According to PBEsol+D3(BJ), cubic K3Bi (space group Fm-3m) (remark: doubtful: the gap is so narrow that the bands may be inverted) has an orientationally averaged effective hole mass (harmonic average) of 0.140 m₀. According to PET-OMAD-S (machine-learned potential), GeSi2 (space group Cm, No. 8) (uniaxial [010] strain of +2%) has an E_strain of 3.079 meV/atom and a σ (uniaxial, tension positive) of 2.317 GPa. At the HSE level, Zr2PbSiO8 (space group I-4, No. 82) shows a computed E_g of 3.48 eV. According to r²SCAN, AlWReO8 (space group P21/m) has a volume per atom of 14.5 A^3/atom. At the r²SCAN level, an iridium monoboride(10-12) slab (space group P63/mmc, No. 194) shows a specific surface energy of 2.02 J/m². At the PBE+SOC level, Pt2Ga3 (space group P-3m1, No. 164) ((0001) in-plane biaxial strain of -0.75%) shows a near-Fermi-level density of states (DOS, window half-width ≈ 0.2 eV) of 0.215 states/eV per atom. According to HSE, LuAlF6 (space group P21/c) has a computed E_g (direct) of 9.73 eV. At the r2SCAN+rVV10 level, Ti2Ta3C4F (space group P3m1, No. 156) shows a crystal density of 10.38 g/cm^3, a ΔE vs. competing phases of 22 meV/atom, a cohesive energy E_c of 7.89 eV atom⁻¹ and a total DOS at the Fermi energy of 0.38 per eV per atom.